Calculations on AsBeLi5S2 [P3m1] with r2SCAN yield an E_form of -1.2 eV per atom. Calculations on intermetallic La3Al [Pm-3m] with r2SCAN yield an E_form of -0.2 eV per atom. Calculations on Ga2In2O10Si3 [Fdd2] with r2SCAN yield an E_form of -2.3 eV per atom. Calculations on CdCl2-type nickel dibromide [R-3m] with r2SCAN+rVV10 yield an E_form of -0.7 eV per atom. In the lab, it shows a formation enthalpy of -50.7 kcal/mol, or -0.733 eV/atom (298 K).